DFT results

| Compound | Symmetry | Functional | Result |
|---|---|---|---|
| C₆H₈O₆U | P1̄, #2 | r2SCAN+rVV10 | elastic constant (C24) 6.6 GPa; elastic constant (C25) 1.5 GPa; elastic constant (C26) 27.0 GPa; elastic constant (C34) 1.5 GPa; elastic constant (C35) 1.9 GPa; elastic constant (C36) 2.2 GPa |
| Sr2Pt4GaGe3 | P-4m2 | r2SCAN | elastic constant (C11) 160 GPa; elastic constant (C12) 59.9 GPa; elastic constant (C13) 104 GPa; elastic constant (C33) 149 GPa; elastic constant (C44) 39.0 GPa; elastic constant (C66) 7.0 GPa |
| La₂Ni₂Al₃ | C2/m, #12 | r2SCAN | elastic constant (C44) 61.0 GPa; elastic constant (C55) 44.0 GPa; elastic constant (C66) 35.3 GPa; elastic constant (C15) -8.8 GPa; elastic constant (C25) -9.8 GPa; elastic constant (C35) 17.0 GPa |
| V(CO3)2 | P21/c | r2SCAN+U | elastic constant (C11) 146 GPa; elastic constant (C12) 16.4 GPa; elastic constant (C13) 9.0 GPa; elastic constant (C22) 18.8 GPa; elastic constant (C23) 32.1 GPa; elastic constant (C33) 146 GPa |
| Mg₄IrIn₃ | P4/mmm, #123 | r2SCAN | elastic constant (C11) 109 GPa; elastic constant (C12) 35.0 GPa; elastic constant (C13) 47.9 GPa; elastic constant (C33) 61.2 GPa; elastic constant (C44) 17.2 GPa; elastic constant (C66) 41.7 GPa |
| CsLi₂(SH)₃ | P2₁/m, #11 | r2SCAN | elastic constant (C11) 22.1 GPa; elastic constant (C12) 10.9 GPa; elastic constant (C13) 4.9 GPa; elastic constant (C22) 27.3 GPa; elastic constant (C23) 13.1 GPa; elastic constant (C33) 23.9 GPa |
| K₂PdBi₂ | Cmcm, #63 | r2SCAN+rVV10 | elastic constant (C11) 30.5 GPa; elastic constant (C12) 13.2 GPa; elastic constant (C13) 7.2 GPa; elastic constant (C22) 30.3 GPa; elastic constant (C23) 19.8 GPa; elastic constant (C33) 40.5 GPa |
| Cs₄CaMg₃F₁₂ | R3̄m, #166 | r2SCAN | elastic constant (C11) 83.3 GPa; elastic constant (C12) 31.6 GPa; elastic constant (C13) 31.0 GPa; elastic constant (C33) 104 GPa; elastic constant (C44) 24.2 GPa; elastic constant (C14) -1.0 GPa |
| NbMoSi | P6̄2m, #189 | r2SCAN | elastic constant (C11) 389 GPa; elastic constant (C12) 161 GPa; elastic constant (C13) 159 GPa; elastic constant (C33) 338 GPa; elastic constant (C44) 144 GPa |
| Y₂MgZn₄ | C2/m, #12 | r2SCAN | elastic constant (C11) 112 GPa; elastic constant (C12) 44.3 GPa; elastic constant (C13) 42.9 GPa; elastic constant (C22) 136 GPa; elastic constant (C23) 40.0 GPa; elastic constant (C33) 117 GPa |
| Zn2GaTaN4 | Pmn21 | r2SCAN | elastic constant (C11) 295 GPa; elastic constant (C12) 129 GPa; elastic constant (C13) 116 GPa; elastic constant (C22) 268 GPa; elastic constant (C23) 112 GPa; elastic constant (C33) 279 GPa |
| C12H12CoN2O6V2 | P-1 | r2SCAN+rVV10 | elastic constant (C45) -8.4 GPa; elastic constant (C46) -7.3 GPa; elastic constant (C56) 2.4 GPa |
| Sc₅P₂ | P1̄, #2 | r2SCAN | elastic constant (C24) 1.5 GPa; elastic constant (C25) -2.5 GPa; elastic constant (C26) -1.3 GPa; elastic constant (C34) -10.2 GPa; elastic constant (C35) 13.9 GPa; elastic constant (C36) -0.2 GPa |
| C9H13ClNO2P | P-1 | r2SCAN+rVV10 | elastic constant (C11) 19.3 GPa; elastic constant (C12) 3.3 GPa; elastic constant (C13) 5.9 GPa; elastic constant (C22) 21.6 GPa; elastic constant (C23) 7.3 GPa; elastic constant (C33) 15.7 GPa |
| TbNiGa₂ | Cmcm, #63 | r2SCAN | elastic constant (C44) 55.0 GPa; elastic constant (C55) 97.1 GPa; elastic constant (C66) 43.1 GPa |
| YbCr₂Al₂₀ | Fd3̄m, #227 | r2SCAN | elastic constant (C11) 162 GPa; elastic constant (C12) 55.8 GPa; elastic constant (C44) 63.8 GPa |
| NiMn(PO₄)₂ | P2₁/m, #11 | r2SCAN+U | elastic constant (C44) 69.5 GPa; elastic constant (C55) 61.1 GPa; elastic constant (C66) 55.7 GPa; elastic constant (C15) 2.7 GPa; elastic constant (C25) 2.8 GPa; elastic constant (C35) 18.8 GPa |
| yttrium disilicide | C2/m, #12 | r2SCAN | elastic constant (C11) 209 GPa; elastic constant (C12) 54.2 GPa; elastic constant (C13) 37.9 GPa; elastic constant (C22) 176 GPa; elastic constant (C23) 73.4 GPa; elastic constant (C33) 143 GPa |
| NiSb(PO₄)₂ | P2₁/m, #11 | r2SCAN+U | elastic constant (C11) 118 GPa; elastic constant (C12) 35.8 GPa; elastic constant (C13) 25.5 GPa; elastic constant (C22) 110 GPa; elastic constant (C23) 20.6 GPa; elastic constant (C33) 117 GPa |
| K₂Cu₂Te₅ | Cmcm, #63 | r2SCAN+rVV10 | elastic constant (C11) 61.2 GPa; elastic constant (C12) 20.2 GPa; elastic constant (C13) 19.1 GPa; elastic constant (C22) 43.9 GPa; elastic constant (C23) 12.1 GPa; elastic constant (C33) 52.7 GPa |
| (C₆H₈N₂)(C₆Br₂F₄) | P1̄, #2 | r2SCAN+rVV10 | elastic constant (C45) 5.9 GPa; elastic constant (C46) 3.6 GPa; elastic constant (C56) 0.7 GPa |
| Zn4Ga4Al3 | P-1 | r2SCAN | elastic constant (C24) 7.9 GPa; elastic constant (C25) 1.2 GPa; elastic constant (C26) 0.3 GPa; elastic constant (C34) 18.2 GPa; elastic constant (C35) 0.5 GPa; elastic constant (C36) 0.0 GPa |
| Th6Mn23-type Y₆Fe₂₃ | - | r2SCAN | elastic constant (C11) 194 GPa; elastic constant (C12) 78.7 GPa; elastic constant (C44) 71.8 GPa |
| SrMg₂Al₉ | R3̄m, #166 | r2SCAN | elastic constant (C11) 88.5 GPa; elastic constant (C12) 56.6 GPa; elastic constant (C13) 44.1 GPa; elastic constant (C33) 120 GPa; elastic constant (C44) 28.0 GPa; elastic constant (C14) -1.2 GPa |
| MgPdAgSn | F4̄3m, #216 | r2SCAN | elastic constant (C11) 110 GPa; elastic constant (C12) 93.9 GPa; elastic constant (C44) 56.1 GPa |
| NiPtCu₆ | P4/mmm, #123 | r2SCAN | elastic constant (C11) 227 GPa; elastic constant (C12) 162 GPa; elastic constant (C13) 166 GPa; elastic constant (C33) 216 GPa; elastic constant (C44) 90.1 GPa; elastic constant (C66) 90.0 GPa |
| BiTiSbO₆ | P312, #149 | r2SCAN | elastic constant (C11) 283 GPa; elastic constant (C12) 134 GPa; elastic constant (C13) 100 GPa; elastic constant (C33) 172 GPa; elastic constant (C44) 71.8 GPa; elastic constant (C15) 25.1 GPa |
| Mn₄Ni₄GeSi₃ | Pm, #6 | r2SCAN | elastic constant (C46) 1.3 GPa |
| C₁₁H₁₈O₄ | P2₁, #4 | r2SCAN+rVV10 | elastic constant (C46) 2.6 GPa |
| Ba₂Al₂Ge₃ | C2/m, #12 | r2SCAN | elastic constant (C44) 30.6 GPa; elastic constant (C55) 33.0 GPa; elastic constant (C66) 21.2 GPa; elastic constant (C15) -7.4 GPa; elastic constant (C25) 4.5 GPa; elastic constant (C35) -5.0 GPa |
| AsTeS2 | P1 | r2SCAN+rVV10 | elastic constant (C24) -1.9 GPa; elastic constant (C25) 1.0 GPa; elastic constant (C26) -0.3 GPa; elastic constant (C34) 1.0 GPa; elastic constant (C35) -1.4 GPa; elastic constant (C36) -0.6 GPa |
| NiPS₄ | C2/m, #12 | r2SCAN+rVV10 | elastic constant (C44) 59.5 GPa; elastic constant (C55) 36.8 GPa; elastic constant (C66) 19.3 GPa; elastic constant (C15) -11.7 GPa; elastic constant (C25) -14.1 GPa; elastic constant (C35) -55.6 GPa |